With BEEF-vdW, we obtain for trigonal CaRb3Te7Y3 (P3m1) (species: Te, start: crystal) a first-stage gravimetric tellurium release capacity of 39.4 %.